Simulation summary

## C₁₄H₁₀ClN₃Pd (space group C2/c, #15)
r2SCAN+rVV10 results
theoretical band gap: 2.08 eV

## Rb2NbCl4F2 (space group C2/m)
HSE06 hybrid DFT results
theoretical band gap: 2.57 eV

## Mg3Zn2Te5 (space group I-4m2), +2.25% uniaxial strain along [001], other dimensions held
DFT (PBEsol) results
theoretical band gap: 1.56 eV

## RbH₅ (space group C2/m, #12)
HSE06 hybrid DFT results
theoretical band gap: 3.27 eV

## Mg₂PdSn (space group P6₃/mmc, #194)
HSE06 hybrid DFT results
theoretical band gap: 0.00 eV

## CsZnMoF6 (space group Imma)
HSE06 hybrid DFT results
theoretical band gap: 3.93 eV

## Sr₈SnPbO₁₂ (space group R3̄, #148), +2% axial strain in the [112̄0] direction
r2SCAN meta-GGA results
theoretical band gap: 2.77 eV

## BaTi₆O₁₂ (space group C2/m, #12)
r2SCAN+U results
theoretical band gap: 0.58 eV

## SrPtO3 (space group P6322), on the lattice of CaPtO3
M06-HF results
theoretical band gap: 11.15 eV

## RbBiCoCl₆ (space group C2, #5)
HSE06 hybrid DFT results
theoretical band gap: 4.09 eV

## RhPt₂Zn, (100) slab, thickness ≈ 8 Å, indexed as {110} in the underlying tetragonal cell, Ir substituted for the outermost Pt
r2SCAN meta-GGA results
theoretical band gap: 0.00 eV

## LiCaRuGa₃ (space group R3m, #160), (0001) plane strained biaxially by -0.75%
HISS+SOC results
theoretical band gap: 0.00 eV